Simulation summary

chalcopyrite MgSiN₂
functional: r2SCAN
cell volume: 168.6 Å³
number of formula units Z: 4
volume per atom: 10.54 Å³

Rb6K3Rh2O9 (P1)
functional: r2SCAN
unit cell volume (20 atoms): 407.4 Å³
volume per atom: 20.37 Å³

matteuccite (NaHSO₄·H₂O)
functional: r2SCAN
volume of the unit cell: 434.4 Å³
number of atoms in the cell: 40

tetragonal PdNiGeSi (P4mm)
functional: PET-OMat-S (machine-learned potential)
cell volume V: 55.60 Å³
number of formula units Z: 1

triclinic La₃CoIn (P1)
functional: r2SCAN
unit-cell volume: 288.6 Å³
number of atoms in the cell: 10
volume per atom: 28.86 Å³

C54 TiSi2 (Fddd)
functional: LDA
unit cell volume: 324.1 Å³
number of formula units Z: 8

tetragonal CoCd₄Zn₃Sn₈Sb₁₆ (I-4)
functional: r2SCAN+rVV10
volume of the unit cell (64 atoms): 2079 Å³

tetragonal YNi₂Si₂ (I4/mmm)
functional: PBEsol
unit cell volume (Z = 2): 145.6 Å³
volume per atom: 14.56 Å³

Ta3W2Co (P4/mmm)
functional: HSE03
conventional cell volume (6 atoms): 95.62 Å³

monoclinic Cd₂Hg₃Se₂Te₃ (Cm)
functional: PBEsol
unit cell volume (20 atoms): 642.6 Å³

orthorhombic Cu₂CdSiTe₄ (Pmn2₁)
functional: r2SCAN
cell volume (16 atoms): 448.0 Å³
volume per atom: 28.00 Å³

tetragonal Ti₂TaNbGe₄As₄ (I4mm)
functional: r2SCAN
cell volume: 402.2 Å³
number of formula units Z: 2

monoclinic K₂CeAg₂S₄ (C2/m)
functional: PBEsol
unit cell volume (Z = 2): 425.5 Å³

cubic Sr₂FeWO₆ (Fm-3m)
functional: PET-OMat-S (machine-learned potential)
volume of the unit cell (40 atoms): 517.9 Å³

wolframite InTaO₄
functional: r2SCAN
cell volume V (Z = 2): 145.1 Å³

cubic Ba₂PtFeZn₆ (Fm-3m)
functional: PET-MAD-S 1.6 (machine-learned potential)
volume of the unit cell: 876.5 Å³
number of atoms in the cell: 40